monoclinic TiSe$_2$O$_6$ (space group P2$_1$/c), Ti-site vanadium | r2SCAN with HSE06 band edges | unpaired electron number in the q = +1 state: 0.00 | unpaired electron number in the q = 0 state: 1 | unpaired electron number in the q = -1 state: 2